AlS [P63/mmc]
functional: rVV10
mean atomic volume: 22.2 Å3/atom